Calculated properties

According to PBEsol, wurtzite magnesium selenide (P63mc) has a calculated maximum gap around the Fermi energy of 2.518 eV and a calculated ε(lowest unoccupied) − ε(highest occupied) of 2.518 eV. As measured, MgSe (zinc blende, F-43m) has a band gap of 4.05 eV (300 K).
At the PBEsol level, neutral antisite Ge on the Sn sublattice in orthorhombic Si4Ge3Sn (Pmm2) (32 atoms/cell) shows a calculated maximum gap around the Fermi energy of 0.380 eV and a calculated ε(lowest unoccupied) − ε(highest occupied) of 0.380 eV.